tetragonal ZnCdMg$_2$O$_4$ (I$\bar{4}$2m), antisite Cd on the Zn sublattice, in the growth that favours it most / r2SCAN with HSE06 band edges (remark: further charges may be stable) / formation energy ΔE$_f$ with the Fermi level at the center of the bandgap: 0.45 eV
MgCdTeSe (R3m), Li on Mg's site / HSE / E(0/1-) - E$_{VBM}$: 0.11 eV / E$_{CBM}$ - E(0/1-): 1.72 eV
Cs2W3O9(TeO3) (P63) / r2SCAN+D3 / static dielectric constant ε$_0$: 21
monoclinic SnLi$_2$S$_3$ (Cc) / HSE / mass density: 2.861 g/cc / average nearest-neighbor distance: 2.382 Å / unit cell dimension a: 6.872 Å / unit-cell parameter b: 12.01 Å / length of lattice vector c: 6.759 Å / β angle of the conventional unit cell: 107.8 deg [experiment: SnLi2S3 (monoclinic, C2/c): density 3.507 g/cm³ (X-ray density)]
orthorhombic In$_2$ZnHf$_4$ (Cmmm) / r²SCAN / ⟨V$_{Bader}$⟩(Hf): 19.5 Å3 / ⟨V$_{Bader}$⟩(Zn): 19.9 Å3 / ⟨V$_{Bader}$⟩(In): 26.2 Å3
Ni5SnSi (P4/mmm) / r²SCAN / ⟨q$_{Bader}$⟩(Ni): -0.23 e / ⟨q$_{Bader}$⟩(Sn): 0.54 e / ⟨q$_{Bader}$⟩(Si): 0.60 e
triclinic Mo$_6$ThK$_8$O$_{24}$ (P$\bar{1}$) / r²SCAN / ⟨q$_{Bader}$⟩(K): 0.88 e / ⟨q$_{Bader}$⟩(Th): 2.86 e / ⟨q$_{Bader}$⟩(Mo): 2.68 e / ⟨q$_{Bader}$⟩(O): -1.08 e
V4O7 (P-1) / r2SCAN+U / modulus of rigidity (G): 92.4 GPa / E: 243 GPa
WNCl3 (P-1) / r2SCAN+rVV10 / V/N: 25 Å3/atom
tetragonal YLaMg (I4mm) / HSE / formation energy from the elements: -0.1 eV atom⁻¹
monoclinic Cu$_2$Ba$_3$Ge$_4$ (C2/m) / r²SCAN / L*: 67 / CIELAB red-green coordinate a*: 3 / yellowness (b*): 1 / CIELAB chroma C*: 4
tetragonal Pb$_3$TlCa$_4$ (P4/mmm) / r²SCAN / bulk resistivity times mean free path along the axis where the product is largest: 30.7 ×10⁻¹⁶ Ω m²
hexagonal CuNiBa$_2$Sb$_2$ (P$\bar{6}$m2) / r2SCAN+rVV10 / per-atom electron population of the occupied Sb(5s) states: 1.7 / Sb 5s-band center vs. E$_F$ (occupied states): -9.13 eV / per-atom electron population of the occupied Sb(5p) states: 4.5 / Sb 5p-band center vs. E$_F$ (occupied states): -2.32 eV
La5Ir2Sb (I4/mcm) / r²SCAN / formation energy from the elements: -0.9 eV atom⁻¹
CuScSnS3 (Pnma), 119Sn Mössbauer spectrum / r²SCAN / Sn isomer shift δ (vs. CaSnO$_3$ or SnO$_2$): 4.00 mm/s / quadrupole splitting ΔE$_Q$ of Sn: -0.08 mm/s / main component V$_{zz}$ of the EFG tensor at Sn: 0.90 ×10²¹ V/m² / asymmetry parameter of the electric field gradient at Sn: 0.82
Pb2Sn4CdHgTe8 (Fmmm) / HSE (remark: doubtful: it includes the strain energy of another functional's geometry) / formation energy referenced to the Pmmm phases of PbSn$_2$HgTe$_4$ and PbSn$_2$CdTe$_4$: -0.621 meV atom⁻¹
La2Co4GeSi3 (P4mm) / r²SCAN / modulus of rigidity (G): 72.3 GPa / E: 178 GPa / Poisson's coefficient ν: 0.23 / mass density: 6.75 g/cc / bulk modulus: 107 GPa / universal anisotropy index (5G_V/G$_R$ + K$_V$/K$_R$ − 6): 0.75
diamond cubic silicon, Mo in an interstitial position, in the growth that favours it most / r2SCAN with HSE06 band edges / formation energy at the VBM for charge state +3: 4.23 eV / formation energy at the VBM for charge state +2: 3.30 eV / formation energy at the VBM for charge state +1: 3.29 eV / formation energy at the VBM for charge state 0: 3.71 eV / formation energy at the VBM for charge state -1: 4.97 eV / formation energy at the VBM for charge state -2: 6.70 eV
monoclinic Pb$_3$Pd$_5$ (C2/c) / revTPSS / formation energy from the elements: -0.3 eV atom⁻¹
monoclinic Ag$_2$SiTe$_3$ (001) surface (P2$_1$/c), Ag termination above Te / r2SCAN+rVV10 / surface energy per unit area: 0.3 J/m2
rhombohedral AlTi$_2$C (R3m) / r²SCAN / main component V$_{zz}$ of the EFG tensor at Al: -4.20 ×10²¹ V/m² / asymmetry parameter of the electric field gradient at Al: 0.00 / magnitude of the Al quadrupole coupling constant: 14.9 MHz / highest NQR transition frequency for Al: 4.47 MHz / main component V$_{zz}$ of the EFG tensor at C: 0.47 ×10²¹ V/m² / asymmetry parameter of the electric field gradient at C: 0.00
tetragonal Al$_3$Rh$_4$Ti (P4/mmm) / r²SCAN / bare Drude plasma energy: 3.99 eV / energy of the lowest plasmon mode: 19.44 eV / solar absorptivity of the opaque material: 53 % / light transmittance τ$_v$ of a 10 nm layer: 28 % / width of the hyperbolic region: 0.00 eV / mean interband ε″ (800–2500 nm): 17
La4Ru (Pnma) / r2SCAN+rVV10 / K$_0$: 29 GPa
orthorhombic IrLi$_3$H$_6$ (Pnma), electrons as charge carriers / HSE06+SOC / Seebeck coefficient (1e+18 cm⁻³ doping, 600 K): -564 uV/K / Seebeck coefficient (1e+19 cm⁻³ doping, 600 K): -367 uV/K / Seebeck coefficient (1e+20 cm⁻³ doping, 600 K): -180 uV/K / Seebeck coefficient (1e+21 cm⁻³ doping, 600 K): -54 uV/K
Ti2CrRh (P4/mmm) / r²SCAN / Im ε$_{inter}$ at ħω = 0.5 eV: 48 / Im ε$_{inter}$ at ħω = 0.75 eV: 51 / Im ε$_{inter}$ at ħω = 1 eV: 44 / Im ε$_{inter}$ at ħω = 1.25 eV: 37 / Im ε$_{inter}$ at ħω = 1.5 eV: 37 / Im ε$_{inter}$ at ħω = 2 eV: 24
tetragonal AlMnRu$_2$ (P4/mmm) / r²SCAN (remark: metallic, and in good metals electrons carry most of the heat) / Pugh's ductility index (B/G): 1.65 / longitudinal speed of sound: 6.63 km/s / transverse elastic wave velocity v$_t$: 3.84 km/s / v$_m$: 4.27 km/s / Debye characteristic temperature: 537 K / minimal lattice thermal conductivity (k$_{min}$): 1.4 W m⁻¹ K⁻¹
BaIrO2 (Cmcm), +1% biaxial strain in the (010) plane / HSE / V/N: 17 Å3/atom
monoclinic C$_3$H$_9$N$_9$O (P2$_1$) / r2SCAN+rVV10 / calculated min. direct gap: 4.07 eV
orthorhombic MgCs$_2$Te$_2$ (Ibam) / r2SCAN+rVV10 / formation energy from the elements: -1.3 eV atom⁻¹
monoclinic Ni$_3$Pt$_6$NbSc$_2$ (C2/m) / GGA-PBEsol / longitudinal sound velocity v$_l$ (polycrystalline): 5.036 km/s / transverse sound velocity v$_t$ of the polycrystalline aggregate: 2.739 km/s / elastic-constant Debye temperature T$_D$: 374.1 K
tetragonal Ga$_2$PdZr$_2$ (P4/mbm) / r²SCAN / Zr 4d contribution to N(E$_F$) in states per eV per Zr atom: 0.70 / Pd 4d contribution to N(E$_F$) in states per eV per Pd atom: 0.17 / Ga 4s contribution to N(E$_F$) in states per eV per Ga atom: 0.019 / Ga 4p contribution to N(E$_F$) in states per eV per Ga atom: 0.16
MnCr2Te4 (Fdd2) / r²SCAN / bandgap calculated with spin–orbit coupling (SOC): 0.00 eV